Computed values

r²SCAN gives monoclinic Sc6C2O2N (C2/m) an electrons outside the atoms per formula unit of 0.61.
r²SCAN predicts that monoclinic barium manganese nitride Ba5MnN5 (C2/m) has an electrons outside the atoms per formula unit of 0.19.
r²SCAN gives Nd5Fe2B6 (R-3m) an electrons outside the atoms per formula unit of 0.18.
r²SCAN predicts that cubic Sc-Ni-Ag compound Sc12Ni6Ag (Im-3) has an electrons outside the atoms per formula unit of 0.82.